Simulation summary

1. CoNiCu2 in R-3m: optB88-vdW (remark: doubtful: it includes the strain energy of another functional's geometry) enthalpy of formation 0.1 eV per atom